Formula	Symmetry	Case	Functional	Isomer shift against a source of ¹⁸⁹Ir (Os) [mm/s]
NaOsAsO6	C2	Os-189 Mossbauer data	r2SCAN	-1.10
Cs2OsI2Cl4	I4/mmm	189Os Mössbauer spectrum	r2SCAN+rVV10	0.97